| crystal | space group | method | remark | result |
|---|---|---|---|---|
| TlRbLi2Te2 | #99 | r²SCAN | - | C11 33.98 GPa; C12 2.52 GPa; C13 12.28 GPa; C33 20.22 GPa; C44 -0.80 GPa |
| CaIn3 | #225 | GGA-PBEsol | - | C11 34.09 GPa; C12 42.24 GPa; C44 10.94 GPa |
| Cu2IrAl3 | P4/mmm | SevenNet-l3i5 (machine-learned potential) | - | C11 121.1 GPa; C12 130.6 GPa; C13 130.0 GPa; C33 179.6 GPa; C44 51.30 GPa |
| PdAu2In2 | P-3m1 | PET-OMat-S (machine-learned potential) | - | C11 93.50 GPa; C12 95.68 GPa; C13 50.75 GPa; C33 125.3 GPa; C44 17.60 GPa |
| W5B21 | #176 | MS2 | in the model cell's axes, which needn't be the real crystal's | C11 657 GPa; C12 111 GPa; C13 150 GPa; C33 555 GPa; C44 278 GPa; C66 273 GPa |
| Ru3Ge | #194 | HSE | - | C11 330.5 GPa; C12 299.7 GPa; C13 215.3 GPa; C33 497.4 GPa; C44 -7.68 GPa |
| Ba2AuInO4 | #123 | GGA-PBEsol | doubtful: the cell is unstable against strain in DFT | C11 165.5 GPa; C12 54.24 GPa; C13 50.09 GPa; C33 204.4 GPa; C44 -20.48 GPa |
| ZrNbW2Ge2 | #99 | HSEsol | doubtful: the cell is unstable against strain in DFT | C11 225.4 GPa; C12 288.3 GPa; C13 127.5 GPa; C33 411.7 GPa; C44 90.33 GPa |